Computed values

DFT (r2SCAN) predicts that a nitrogen interstitial (N_i) in CuGe64 (R-3m, no. 166) has a partial atomic volume of a single added N atom of 3.7 Å³ and a Δμ_tot of the cell upon incorporation of a single N atom of 0.00 μB.